RbOH·2H2O (I4mm) | r2SCAN+rVV10, harmonic, at constant volume | harmonic heat capacity C_V at 298 K (r2SCAN) 115.2 J/(mol K)
cubic Laves phase Al2La (Fd-3m) | PET-OMAD-S (machine-learned potential) | lowest zone-centre optic mode frequency (negative when imaginary) 83.22 1/cm | average linear thermal expansion coefficient at 300 K 12.27 ppm/K | average Grüneisen parameter at 300 K 1.245 | C_p at 300 K 71.85 J/(mol K) | standard entropy at 298.15 K 105.09 J/(mol K) [lab value: heat capacity = 73.71 J/(mol K) (298 K), standard entropy = 23.6 cal/(mol K) (298 K)]
C15 Au2Bi | PBEsol | average linear thermal expansion coefficient at 300 K 17.16 ppm/K | average Grüneisen parameter at 300 K 3.214 | C_p at 300 K 78.06 J/(mol K) | standard entropy at 298.15 K 166.89 J/(mol K)
AlAs3Ga2 (P3m1) | PBEsol | standard entropy at 298.15 K 188.22 J/(mol K)
VAs (P63/mmc) | PET-OMAD-S (machine-learned potential) | lowest zone-centre optic mode frequency (negative when imaginary) 189.3 1/cm | average linear thermal expansion coefficient at 300 K 10.20 ppm/K | in-plane (⊥ c) coefficient of linear thermal expansion at 300 K 15.30 ppm/K | α_c at 300 K 0.019 ppm/K | average Grüneisen parameter at 300 K 1.659 | C_p at 300 K 45.90 J/(mol K)
GeLaPt (P-6m2) | r2SCAN, harmonic, at constant volume | harmonic heat capacity C_V at 298 K (r2SCAN) 72.9 J/(mol K)
zinc-blende SeZn (F-43m) | PBEsol, quasi-harmonic to first order, at constant pressure | C_p at 300 K (PBEsol) 47.6 J/(mol K) [lab value: heat capacity = 48.19 J/(mol K) (298 K, from fit to measured heat capacities, calorimetry)]
Ga3P2Sb (P3m1) | PBEsol | standard entropy at 298.15 K 185.64 J/(mol K)
Na3S3SeV (Cc) | a learned potential, harmonic, on a structure that the potential relaxed and DFT didn't | upper edge divided by lower edge of the lowest-frequency gap in the phonon spectrum computed with a machine-learning force field (1 without a gap) 1.47 | ZPE (MLIP) 34.0 meV/atom | MLIP vibrational entropy S_vib at 298 K 272.8 J/(mol K)
Ge5Pd3Yb2 (Ibam) | PBEsol, quasi-harmonic to first order, at constant pressure, with the electrons' part, if any | C_p at 300 K (PBEsol) 249 J/(mol K)
H6Li2Ni (Fm-3m) | r2SCAN, harmonic | ω_upper/ω_lower of the lowest phonon gap (r2SCAN, 1 if none) 1.06 | r2SCAN-calculated energy of zero-point motion 153.3 meV/atom | entropy of lattice vibrations at 298 K at the r2SCAN level 106.2 J/(mol K) | harmonic heat capacity C_V at 298 K (r2SCAN) 111.6 J/(mol K)
Er2O7Si2 (C2/m) | PBEsol, quasi-harmonic to first order, at constant pressure | C_p at 300 K (PBEsol) 191 J/(mol K)
ordered Ta0.75Nb0.25 (Fm-3m) | PBEsol | average linear thermal expansion coefficient at 300 K 6.740 ppm/K | average Grüneisen parameter at 300 K 1.743 | C_p at 300 K 25.32 J/(mol K) | standard entropy at 298.15 K 39.75 J/(mol K)
Cs2I6LiSc (Fm-3m) | r2SCAN+rVV10, harmonic, at constant volume | harmonic heat capacity C_V at 298 K (r2SCAN) 244 J/(mol K)
antiperovskite InNNd3 (Pm-3m) | PBEsol, quasi-harmonic to first order, at constant pressure, with the electrons' part, if any | C_p at 300 K (PBEsol) 119.5 J/(mol K)
Na2HgSnS4 (I-42m) | a learned potential, harmonic, at constant volume, on a structure that the potential relaxed and DFT didn't | harmonic phonon heat capacity at 298 K calculated with a machine-learned potential 183.2 J/(mol K)